Ho6WO12 (R-3, No. 148) by r2SCAN, harmonic -> highest phonon frequency calculated with r2SCAN 803 cm-1, lowest r2SCAN vibrational frequency among modes that double the unit cell (negative for an imaginary mode) 56 cm-1, r2SCAN ratio of the top to the bottom of the first phonon gap (1 if gapless) 1.14, harmonic vibrational heat capacity per unit volume at 298 K calculated with r2SCAN 2.473 MJ/(m³·K)
Ni3Ge2 (R-3m) by r2SCAN, harmonic -> highest phonon frequency calculated with r2SCAN 353 cm-1, lowest r2SCAN vibrational frequency among modes that double the unit cell (negative for an imaginary mode) 67 cm-1, r2SCAN ratio of the top to the bottom of the first phonon gap (1 if gapless) 1, r2SCAN rms vibrational amplitude of Ge per Cartesian direction at 0 K 0.0391 angstrom, Ge phonon band center from r2SCAN 175 cm-1, mean force constant of Ge (r2SCAN) 147 N/m